DFT results

crystal  symmetry  theory  result
orthorhombic NbNi4  Imma  r2SCAN  Fermi-level density of states 0.39 per eV per atom
rhombohedral Y3N2  R-3m  PET-OMat-S (machine-learned potential)  average volume per atom 18.6 Å3/atom